DFT results

Compound & Space group & Case & Theory & Remark & Result \\
\hline
NbVRh$_6$ intermetallic & P4/mmm & - & r²SCAN & - & electric field gradient V$_{zz}$ at Nb -0.11 ×10²¹ V/m²; quadrupole asymmetry parameter for niobium 0.00; magnitude of the Nb quadrupole coupling constant 0.844 MHz; maximum niobium nuclear quadrupole resonance (NQR) frequency 0.141 MHz; electric field gradient V$_{zz}$ at V -0.16 ×10²¹ V/m²; quadrupole asymmetry parameter for vanadium 0.00 \\
CrTa2O6 & P42/mnm & (001) surface, ending in half a plane of CrO2 over TaO2, from the bulk band edges & HSE06 & - & surface electron affinity χ 3.95 eV \\
chalcopyrite cadmium tin diphosphide(1 0 3) & - & - & r²SCAN & - & surface energy 0.73 J/m² \\
NiYSiC & P4/nmm & - & r²SCAN & metallic, and in good metals electrons carry most of the heat & bulk modulus divided by modulus of rigidity 2.06; longitudinal sound velocity v$_L$ 6.67 km/s; transverse acoustic velocity 3.62 km/s; Debye velocity 4.04 km/s; Debye temperature (Θ$_D$) 494 K; κ$_{ph}$,min 1.3 W/(m·K) \\